Calculated properties

MACE-MPA-0 (machine-learned potential) run on ZnGeO3 [Ibam] (remark: doubtful: it relaxed to a cell whose proportions differ from the given one's by over 8%) finished: cell volume (Z = 8) = 585.4 Å³